| Formula | Space group | System | Functional | Remark | Formation energy [eV per atom] | experimental value |
|---|---|---|---|---|---|---|
| CaMg3(CO3)4 | R32 | - | r2SCAN+rVV10 | - | -2.3 | formation enthalpy = -4529.6 kJ/mol, or -2.3473 eV/atom (huntite, 298.15 K) |
| Rh2CuZn6 | C2/m | - | r2SCAN | - | -0.3 | - |
| YZnGa | P-6m2 | - | r2SCAN | - | -0.6 | - |
| Sn3Ge3SeS3Te2 | P1 | P1 ordering, 50% unlike pairs | TM | doubtful: it includes the strain energy of another functional's geometry | -0.3 | - |
| Cu2ZnSnTe2Se2 | C2 | - | HSE06 | - | -0.4 | - |
| Sn2PtS2Se4 | P3m1 | - | r2SCAN+rVV10 | - | -0.5 | - |
| ScHfAs | P4/nmm | - | r2SCAN | - | -1.0 | - |
| Ca6PdSb2 | P-62m | - | HSE06 | doubtful: it includes the strain energy of another functional's geometry | -0.8 | - |